{"formula": "hexagonal WRu₃", "sg": "P6̄m2", "case": "dilute Cu solute", "xc": "r2SCAN", "remark": "it replaces W; with a chemical potential of 0.0 eV for the replaced atom", "solution energy E_sol (elemental solute reference) [eV]": -0.04}
{"formula": "hexagonal Ni₂P (dinickel phosphide)", "sg": "P6̄2m", "case": "dilute Cu solute", "xc": "r2SCAN", "remark": "it replaces P; with a chemical potential of -0.6 eV for the replaced atom", "solution energy E_sol (elemental solute reference) [eV]": 0.29}
{"formula": "rock-salt tantalum mononitride", "case": "dilute Ru solute", "xc": "r2SCAN", "remark": "it replaces Ta; with a chemical potential of -0.6 eV for the replaced atom", "solution energy E_sol (elemental solute reference) [eV]": 2.23}
{"formula": "FeB-type titanium monoboride", "case": "dilute B-site O", "xc": "r2SCAN", "remark": "with a chemical potential of -1.79 eV for the replaced atom", "solution energy E_sol (elemental solute reference) [eV]": -3.26}
{"formula": "MnB", "sg": "Cmcm", "case": "dilute Si solute", "xc": "r2SCAN", "remark": "it replaces B; with a chemical potential of -0.92 eV for the replaced atom", "solution energy E_sol (elemental solute reference) [eV]": 0.92}
{"formula": "cubic W₇Mo", "sg": "Im3̄m", "case": "dilute Rh solute", "xc": "r2SCAN", "remark": "it replaces Mo; with a chemical potential of -0.02 eV for the replaced atom", "solution energy E_sol (elemental solute reference) [eV]": 0.93}
{"formula": "β-Mn₃Al₉Si", "case": "dilute P solute", "xc": "r2SCAN", "remark": "it replaces Si; with a chemical potential of -0.37 eV for the replaced atom", "solution energy E_sol (elemental solute reference) [eV]": -0.17}
{"formula": "monoclinic Ni₃Sn₄", "sg": "C2/m", "case": "dilute Co solute", "xc": "r2SCAN", "remark": "it replaces Ni; with a chemical potential of -0.42 eV for the replaced atom", "solution energy E_sol (elemental solute reference) [eV]": 0.24}
{"formula": "tetragonal Pd₈Te", "sg": "I4/mmm", "case": "dilute Si solute", "xc": "r2SCAN", "remark": "it replaces Te; with a chemical potential of -1.25 eV for the replaced atom", "solution energy E_sol (elemental solute reference) [eV]": -1.76}